Within PET-MAD-S 1.6 (machine-learned potential), AgSn2 in I4/mmm is found to have a conventional cell volume of 140.2 Å³ and a number of atoms in the cell of 6.
Within DFT-PBEsol, TaCoSi in P-42m is found to have a conventional cell volume (12 atoms) of 178.0 Å³ and a volume per atom of 14.83 Å³.
Cs2AlTiO3N in R3 was studied in DFT-r2SCAN, where its conventional cell volume (hexagonal axes, Z = 3) equals 439.4 Å³.
Sr3In2P4 in Pnnm was studied in r²SCAN+D4, where its conventional cell volume (Z = 2) equals 481.5 Å³.
Ag2SnCl6 in R-3 was studied in DFT-PBEsol (remark: doubtful: two programs disagree under PBEsol), where its conventional cell volume (hexagonal axes) equals 706.2 Å³ and its number of formula units Z equals 3.
Sr2HfZrO6 in Pm was studied in r²SCAN+rVV10, where its conventional cell volume (10 atoms) equals 183.3 Å³.
U4BeSi3 in Pmm2 was studied in DFT-r2SCAN, where its conventional cell volume (Z = 1) equals 143.7 Å³.
Mg3HgSTe3 in Pmm2 was studied in DFT-PBEsol, where its conventional cell volume equals 246.6 Å³ and its number of formula units Z equals 1.
Nb2RuPt in P4/mmm was studied in MACE-MPA-0 (machine-learned potential), where its conventional cell volume equals 66.19 Å³, its number of atoms in the cell equals 4 and its volume per atom equals 16.55 Å³.
Within DFT-PBEsol, MgGeBi2 in I-42d is found to have a conventional cell volume of 544.8 Å³ and a number of formula units Z of 4.
Within DFT-r2SCAN, CeRhSe3 in Pnma is found to have a conventional cell volume (Z = 4) of 438.0 Å³ and a volume per atom of 21.90 Å³.
Ba2CeMoSe6 in P4/mmm was studied in DFT-PBEsol, where its conventional cell volume equals 288.9 Å³ and its number of atoms in the cell equals 10.
AlTeBr in Pbca was studied in HSE06+D3, where its conventional cell volume (24 atoms) equals 752.2 Å³.
Pb3Si in P-4m2 was studied in RPBE, where its conventional cell volume equals 153.2 Å³ and its number of atoms in the cell equals 4.
Mg2Zn2S3Se in R-3m was studied in DFT-PBEsol, where its conventional cell volume (hexagonal axes, 24 atoms) equals 413.6 Å³.
Within DFT-HSE06, OsPdSb in F-43m is found to have a conventional cell volume (Z = 4) of 220.3 Å³.